We ran DFT-r2SCAN on mercuric bromide (Cmc21, No. 36) and found that its density-of-states mass of the electrons is 0.40 mₑ, its electron mass in the lightest direction is 0.34 mₑ, its electron mass in the heaviest direction is 0.56 mₑ, its electrons' distance to the next band at their edge is 1.17 eV, its density-of-states mass of the holes is 4.89 mₑ and its hole mass in the lightest direction is 1.06 mₑ.
We ran DFT-r2SCAN on Li5P2 (R-3m, No. 166) and found that its formation energy is -0.68 eV/atom.
We ran DFT-PBEsol on VTa3N4 (P-6m2, No. 187) and found that its volume is 10.1 Å³/atom.
We ran DFT (LDA) on ScGaAlN3 (P3m1, No. 156) and found that its hole mass (harmonic mean over directions) is 0.671 m_e.
When KBr3 (R-3m) is calculated with r2SCAN+rVV10, the density is 3.65 g/cm³ and the cohesive energy is 2.32 eV/atom.
When AlB2-type magnesium diboride is calculated with DFT-r2SCAN, the density of states within about 0.4 eV of the Fermi level is 0.219 states/eV per atom.
When Co2O2(OH)2·H2O (P1) is calculated with r2SCAN+rVV10, the formation energy is -1.20 eV/atom.
We ran r2SCAN+rVV10 on RbF2 (C2/m) and found that its volume is 17.9 Å³/atom.
When SnGeSi4 (I-4m2, No. 119) is calculated with DFT (LDA), the volume is 21.9 Å³/atom.
When B4H4S6 (P1, No. 1) is calculated with DFT-r2SCAN, the density is 1.48 g/cm³, the energy above competing phases is 68 meV/atom and the cohesive energy is 4.04 eV/atom.
We ran DFT-PBE on an In substitutional on Bi (InBi) in Ni2AsBi (P-6m2, No. 187) (1 in 8) (remark: doubtful: it includes the strain energy of another functional's geometry) and found that its substitution energy is -0.49 eV.
We ran DFT-r2SCAN on MnRuP (P-62m, No. 189) and found that its volume is 13.3 Å³/atom.
When sodium hexafluorocobaltate(III) (P-1, No. 2) is calculated with r2SCAN+U, the formation energy is -2.69 eV/atom.
When metaarsenous acid (Pca21, No. 29) is calculated with the Bethe-Salpeter equation (on r2SCAN's bands), the total oscillator strength of the first bright exciton is 3.48 per nm³, the height of the lowest singlet exciton above the lowest triplet is 682.8 meV, the best-polarised oscillator strength of the first bright exciton is 10.4 per nm³, the binding energy of the lowest singlet exciton by the Bethe-Salpeter equation is 0.945 eV, the height of the first bright exciton above the lowest singlet is 0.000 meV and the separation of the lowest singlet from the first that isn't dark is 0.000 meV.
When Cs2PoCl6 (P63mc, No. 186) is calculated with r2SCAN+rVV10, the formation energy is -1.70 eV/atom.
When Ni2O(SO4) (I41/amd, No. 141) is calculated with PBE+U, the density is 4.16 g/cm³.